First-principles data

crystal & space group & functional & result \\
\hline
Co$_2$P (cobalt phosphide) & Fm$\bar{3}$m & DFT (r2SCAN) & volume of the unit cell 133.1 Å³; number of formula units Z 4 \\
ScHI2 & R3m & PET-OMat-S+D3(BJ) (machine-learned potential) & unit cell volume (hexagonal axes) 275.0 Å³; number of atoms in the cell 12 \\
Pb$_2$TiSnO$_6$ (lead titanium tin oxide) & Pmm2 & DFT (PBE) & volume of the conventional unit cell 137.4 Å³; number of atoms in the cell 10; volume per atom 13.74 Å³ \\
Y$_2$S$_2$Se & Immm & DFT (r2SCAN) & cell volume 276.7 Å³; number of formula units Z 2; volume per atom 27.67 Å³ \\
Rb2SrSe2O8 & R-3m & hybrid DFT (HSE06) & conventional cell volume (hexagonal axes) 648.7 Å³; number of atoms in the cell 39; volume per atom 16.63 Å³ \\
Lu-Sn compound Lu$_5$Sn$_3$ & P6$_3$/mcm & r2SCANh & unit cell volume (16 atoms) 419.5 Å³; volume per atom 26.22 Å³ \\
Cu$_3$(PO$_4$)$_2$ & P$\bar{3}$m1 & DFT (r2SCAN) & cell volume V (13 atoms) 175.8 Å³ \\
Pd-Ag-Bi compound Pd$_6$Ag$_5$Bi & Cmmm & PET-OMat-S (machine-learned potential) & unit cell volume 410.2 Å³; number of atoms in the cell 24 \\